Calculated properties

When trigonal Zr8Ge2C3N3 (space group P-3m1) is calculated with HSE12s, the density of electronic states g(E) within roughly 0.4 eV on either side of the Fermi level is 0.263 states/eV per atom.
We ran r2SCAN+U on AgMgCo2F8 (space group Amm2) (remark: may be too low, without LO-TO splitting) and found that its ω_max is 532 cm⁻¹.
We ran r2SCAN+U on rhombohedral BaV(SO4)2 (space group R-3) and found that its net spin moment is 0.2 μ_B/atom.
We ran r2SCAN+U+rVV10 on Tl2VBr2Cl4 (space group C2/m) and found that its Tl-projected ⟨ω_ph⟩ is 35 cm⁻¹, its V-projected ⟨ω_ph⟩ is 232 cm⁻¹, its Br-projected ⟨ω_ph⟩ is 104 cm⁻¹ and its Cl-projected ⟨ω_ph⟩ is 165 cm⁻¹.